Calculated properties

When CaSnF6 [P312] is calculated with HSE06, the computed band gap is 8.04 eV.
When AgAl5S8 [F-43m] is calculated with r2SCAN, the computed band gap is 1.93 eV.